DFT results

| crystal | space group | theory | cell volume V [Å³] | number of formula units Z | volume per atom [Å³] |
|---|---|---|---|---|---|
| Sn3Te | P4/mmm | r²SCAN+rVV10 | 118.3 | 1 | 29.58 |